DFT results

When delta-gallium(II) selenide (P6₃mc) is calculated with PET-OMat-S+D3(BJ) (machine-learned potential), the cell volume V is 392.6 Å³ and the number of atoms in the cell is 16. We ran PET-OMAD-S (machine-learned potential) on trigonal GaAl₃B₂Sb₆ (P3m1) and found that its cell volume V is 300.1 Å³ and its number of formula units Z is 1. When orthorhombic Fe₅Hg (Cmmm) is calculated with MACE-MPA-0 (machine-learned potential), the cell volume V (Z = 2) is 160.6 Å³. We ran DFT (r2SCAN) on orthorhombic Ni₈GeSi₂ (Immm) and found that its cell volume V is 242.9 Å³, its number of formula units Z is 2 and its volume per atom is 11.04 Å³. We ran DFT (r2SCAN) on TaRuSi (Ima2) and found that its cell volume V (Z = 12) is 522.4 Å³ and its volume per atom is 14.51 Å³. We ran hybrid DFT (HSE06) on T′-La₂PdO₄ (I4/mmm) and found that its cell volume V is 206.2 Å³ and its number of atoms in the cell is 14. When monoclinic ZrTa₃C₄ (C2/m) is calculated with MACE-MPA-0 (machine-learned potential), the cell volume V is 185.1 Å³, the number of formula units Z is 2 and the volume per atom is 11.57 Å³. We ran r2SCAN+SOC on hexagonal CaPt₆B₂ (P6/mmm) and found that its cell volume V (Z = 1) is 146.5 Å³.